Computed values

[a search for surface states (r2SCAN+rVV10)] ZnCu2SiTe2Se2 (C2) (remark: may differ on a face or cut of like energy): calculated extent of unoccupied surface states into the band gap = 0.00 eV, calculated extension of filled surface states into the gap from the valence band edge = 0.00 eV, calculated energy range of the band gap covered by surface states = 0.00 eV